Simulation summary

Calculations on orthorhombic Ti5NbAl6 (Immm, no. 71) with r2SCAN yield a 3d-projected local density of states at the Fermi level per eV per titanium atom of 0.99, a 4d-projected local density of states at the Fermi level per eV per niobium atom of 0.50 and a 3p-projected local density of states at the Fermi level per eV per aluminum atom of 0.14.
Calculations on orthorhombic Zr6Rh5Pd (Immm, no. 71) with r2SCAN yield a 4d-projected local density of states at the Fermi level per eV per zirconium atom of 0.86, a 4d-projected local density of states at the Fermi level per eV per rhodium atom of 0.56 and a 4d-projected local density of states at the Fermi level per eV per palladium atom of 0.23.
Calculations on cubic ZrCuAgIn (F-43m, no. 216) with r2SCAN yield a 4d-projected local density of states at the Fermi level per eV per zirconium atom of 0.85, a 3d-projected local density of states at the Fermi level per eV per copper atom of 0.072, a 4d-projected local density of states at the Fermi level per eV per silver atom of 0.057, a 5s-projected local density of states at the Fermi level per eV per indium atom of 0.011 and a 5p-projected local density of states at the Fermi level per eV per indium atom of 0.20.
With r2SCAN+rVV10, we obtain for Tl3CaPu2Te6 (C2/m) a 6s-projected local density of states at the Fermi level per eV per thallium atom of 0.014, a 6p-projected local density of states at the Fermi level per eV per thallium atom of 0.013, a 3d-projected local density of states at the Fermi level per eV per calcium atom of 0.019, a 6d-projected local density of states at the Fermi level per eV per plutonium atom of 0.029, a 5f-projected local density of states at the Fermi level per eV per plutonium atom of 1.74 and a 5s-projected local density of states at the Fermi level per eV per tellurium atom of 0.002.
Calculations on orthorhombic CoPd2Se4 (Imma, no. 74) with r2SCAN yield a 3d-projected local density of states at the Fermi level per eV per cobalt atom of 0.44, a 4d-projected local density of states at the Fermi level per eV per palladium atom of 0.35 and a 4p-projected local density of states at the Fermi level per eV per selenium atom of 0.39.
With r2SCAN, we obtain for hexagonal BaPt3In2 (P6/mmm, no. 191) a 5d-projected local density of states at the Fermi level per eV per barium atom of 0.19, a 5d-projected local density of states at the Fermi level per eV per platinum atom of 0.18, a 5s-projected local density of states at the Fermi level per eV per indium atom of 0.062 and a 5p-projected local density of states at the Fermi level per eV per indium atom of 0.27.
Calculations on CaRhCu4 (F-43m) with r2SCAN yield a 3d-projected local density of states at the Fermi level per eV per calcium atom of 0.21, a 4d-projected local density of states at the Fermi level per eV per rhodium atom of 1.05 and a 3d-projected local density of states at the Fermi level per eV per copper atom of 0.078.
Calculations on A15 V3Ge (Pm-3n) with r2SCAN yield a 3d-projected local density of states at the Fermi level per eV per vanadium atom of 1.56, a 4s-projected local density of states at the Fermi level per eV per germanium atom of 0.016 and a 4p-projected local density of states at the Fermi level per eV per germanium atom of 0.18.
With r2SCAN, we obtain for tetragonal YbFe2P2 (I4/mmm, no. 139) a 5d-projected local density of states at the Fermi level per eV per ytterbium atom of 0.34, a 4f-projected local density of states at the Fermi level per eV per ytterbium atom of 0.94, a 3d-projected local density of states at the Fermi level per eV per iron atom of 0.64 and a 3p-projected local density of states at the Fermi level per eV per phosphorus atom of 0.10.
Calculations on Zr6AgIn5 (Cmmm) with r2SCAN yield a 4d-projected local density of states at the Fermi level per eV per zirconium atom of 1.10, a 4d-projected local density of states at the Fermi level per eV per silver atom of 0.096, a 5s-projected local density of states at the Fermi level per eV per indium atom of 0.009 and a 5p-projected local density of states at the Fermi level per eV per indium atom of 0.24.
With r2SCAN, we obtain for orthorhombic NbGe (P212121, no. 19) a 4d-projected local density of states at the Fermi level per eV per niobium atom of 0.50, a 4s-projected local density of states at the Fermi level per eV per germanium atom of 0.010 and a 4p-projected local density of states at the Fermi level per eV per germanium atom of 0.12.
With r2SCAN, we obtain for Ag6Zn5Ga (Cmmm) a 4d-projected local density of states at the Fermi level per eV per silver atom of 0.038, a 3d-projected local density of states at the Fermi level per eV per zinc atom of 0.004, a 4s-projected local density of states at the Fermi level per eV per gallium atom of 0.085 and a 4p-projected local density of states at the Fermi level per eV per gallium atom of 0.42.
Calculations on hexagonal Ta4AlC2P (P-6m2, no. 187) with r2SCAN yield a 5d-projected local density of states at the Fermi level per eV per tantalum atom of 0.53, a 3p-projected local density of states at the Fermi level per eV per aluminum atom of 0.15, a 2p-projected local density of states at the Fermi level per eV per carbon atom of 0.10 and a 3p-projected local density of states at the Fermi level per eV per phosphorus atom of 0.098.
With r2SCAN, we obtain for LaNiCu4 (P-6m2) a 5d-projected local density of states at the Fermi level per eV per lanthanum atom of 0.73, a 4f-projected local density of states at the Fermi level per eV per lanthanum atom of 0.054, a 3d-projected local density of states at the Fermi level per eV per nickel atom of 0.44 and a 3d-projected local density of states at the Fermi level per eV per copper atom of 0.12.
Calculations on monoclinic La2Zr3Si4 (P21/c, no. 14) with r2SCAN yield a 5d-projected local density of states at the Fermi level per eV per lanthanum atom of 0.75, a 4f-projected local density of states at the Fermi level per eV per lanthanum atom of 0.077, a 4d-projected local density of states at the Fermi level per eV per zirconium atom of 1.15 and a 3p-projected local density of states at the Fermi level per eV per silicon atom of 0.14.
With r2SCAN, we obtain for hexagonal BaPdPtAu3 (P-6m2, no. 187) a 5d-projected local density of states at the Fermi level per eV per barium atom of 0.19, a 4d-projected local density of states at the Fermi level per eV per palladium atom of 0.17, a 5d-projected local density of states at the Fermi level per eV per platinum atom of 0.23 and a 5d-projected local density of states at the Fermi level per eV per gold atom of 0.076.
With r2SCAN, we obtain for ZrNb4Ru5 (P4/mmm) a 4d-projected local density of states at the Fermi level per eV per zirconium atom of 0.45, a 4d-projected local density of states at the Fermi level per eV per niobium atom of 1.26 and a 4d-projected local density of states at the Fermi level per eV per ruthenium atom of 0.82.
With r2SCAN, we obtain for monoclinic SrCo3P2 (C2/m, no. 12) a 4d-projected local density of states at the Fermi level per eV per strontium atom of 0.17, a 3d-projected local density of states at the Fermi level per eV per cobalt atom of 0.52 and a 3p-projected local density of states at the Fermi level per eV per phosphorus atom of 0.15.
Calculations on monoclinic Sc6SiSe5 (C2/m, no. 12) with r2SCAN yield a 3d-projected local density of states at the Fermi level per eV per scandium atom of 0.89, a 3p-projected local density of states at the Fermi level per eV per silicon atom of 0.048 and a 4p-projected local density of states at the Fermi level per eV per selenium atom of 0.060.
With r2SCAN, we obtain for Ni7GaSi2 (I4/mmm) a 3d-projected local density of states at the Fermi level per eV per nickel atom of 0.34, a 4s-projected local density of states at the Fermi level per eV per gallium atom of 0.029, a 4p-projected local density of states at the Fermi level per eV per gallium atom of 0.20 and a 3p-projected local density of states at the Fermi level per eV per silicon atom of 0.22.
Calculations on ScIr2Si2 (P4/nmm) with r2SCAN yield a 3d-projected local density of states at the Fermi level per eV per scandium atom of 0.77, a 5d-projected local density of states at the Fermi level per eV per iridium atom of 0.31 and a 3p-projected local density of states at the Fermi level per eV per silicon atom of 0.28.
With r2SCAN, we obtain for LaNiPdAs2 (P4/nmm) a 5d-projected local density of states at the Fermi level per eV per lanthanum atom of 0.27, a 4f-projected local density of states at the Fermi level per eV per lanthanum atom of 0.083, a 3d-projected local density of states at the Fermi level per eV per nickel atom of 0.36, a 4d-projected local density of states at the Fermi level per eV per palladium atom of 0.36, a 4s-projected local density of states at the Fermi level per eV per arsenic atom of 0.023 and a 4p-projected local density of states at the Fermi level per eV per arsenic atom of 0.30.
Calculations on Li2AgSn2 (I41/amd) with r2SCAN yield a 4d-projected local density of states at the Fermi level per eV per silver atom of 0.050, a 5s-projected local density of states at the Fermi level per eV per tin atom of 0.034 and a 5p-projected local density of states at the Fermi level per eV per tin atom of 0.42.
Calculations on monoclinic La2NiPd (P21/m, no. 11) with r2SCAN yield a 5d-projected local density of states at the Fermi level per eV per lanthanum atom of 0.91, a 4f-projected local density of states at the Fermi level per eV per lanthanum atom of 0.087, a 3d-projected local density of states at the Fermi level per eV per nickel atom of 0.26 and a 4d-projected local density of states at the Fermi level per eV per palladium atom of 0.11.